DFT results

Q: What does r2SCAN+rVV10 shifted to the HSE06 gap give for radium strontium selenide (RaSr₂Se₃) in P3̄m1?
A: The E_onset (direct absorption, α = 1/μm) is 3.38 eV, the calculated E_onset − Eg is 0.44 eV, the E_onset (direct absorption, α = 10/μm) is 3.58 eV, the direct absorption coefficient at 589 nm is 0.00 per μm and the ideal solar cell efficiency η (thickness L = 0.5 μm, direct absorption) is 1.5 %.

Task: estimate the r2SCAN+U result for a (100) slab of magnesium nickel tantalum oxide (Mg₂NiTa₂O₈) in C2/c (Mg-terminated, with O beneath).
Answer: scalar surface stress ½ Tr f (positive if tensile) -3.9 N/m